1. monoclinic Na₂TeO₄ [P2₁/c]: r²SCAN+rVV10 net magnetic moment 0.00 μB/formula unit
2. A15 GaCr₃ [Pm3̄n]: MS2 (remark: in its own antiferromagnetic order) total spin moment 0.00 μB per formula unit
3. hexagonal ZnCsSb [P6₃/mmc]: r²SCAN+rVV10 total spin moment per formula unit 0.00 μB
4. monoclinic AgRh₁₅Mn₁₆Si₁₆ [Cm]: DFT (PBEsol) net moment per formula unit 52.04 μB